formula  symmetry  case  method  static dielectric constant
Ag2F6Sr  #11  -  r2SCAN and HSE06  7.0
CsNaO3Ti  #63  -  r²SCAN  10.7
barium gallate  #4  -  r²SCAN  10.9
F6PbRb2Zn  #225  at 2.5 gigapascals  r²SCAN  12.4